When rhombohedral In3CrO6 in R-3 is calculated with r2SCAN meta-GGA, the cell volume V (hexagonal axes) is 733.2 Å³ and the number of atoms in the cell is 60.